At the PBEsol+DMFT level, the Y-Ru-In compound Y3Ru2In (space group P4/mmm) (under biaxial strain of +2% in the (110) plane, other dimensions fixed) shows a largest persistent d-electron local moment in the paramagnet of 0.054 μB, a largest instantaneous d-shell moment m_inst of 1.464 μB and a mass enhancement m*/m of 1.086. At the r2SCAN+rVV10 level, the ScAlN2(010) [wurtzite (10-10)]/SrN6(011) interface shows a work of separation (WoS) of 0.851 J m-2, a shortest interatomic distance across the interface of 2.35 Å and an interface dipole of -1.03 eV.